| Formula | Space group | Functional | Unit cell volume [Å³] | Number of atoms in the cell |
|---|---|---|---|---|
| AuPS$_2$ | Cm | rev-vdW-DF2 | 174.5 | 8 |